Simulation summary

Calculations on LuCuCoP2 (I-4m2) (on the lattice of LaCuCoP2) with PBEsol+DMFT yield a Sommerfeld coefficient γ of 5.700 mJ/(mol K²).

With r2SCAN meta-GGA, we obtain for La2B3Cl (P-6m2) a hull distance of 0.0 meV/atom, a cohesive energy per atom of 5.68 eV atom⁻¹, a DOS at EF of 0.42 per eV per atom, a band-structure Sommerfeld coefficient γ_band of 5.94 mJ/(mol K²) and a theoretical density of 5.27 g/cm^3.